| crystal | symmetry | system | theory | electronic specific heat coefficient [mJ/(mol K²)] |
|---|---|---|---|---|
| Ir7Ni2 | No. 162 | on the lattice of Co7Ni2 | PBEsol+DMFT | 17.865 |
| ordered Ba0.5Ca0.5Mo2O4 | No. 38 | +3.6% uniaxial strain along [001], other dimensions held | PBEsol+DMFT | 8.057 |
| ZrMnIr | Imma | - | PBEsol+DMFT | 24.606 |
| TiMoSi2 | No. 25 | - | PBEsol+DMFT | 4.616 |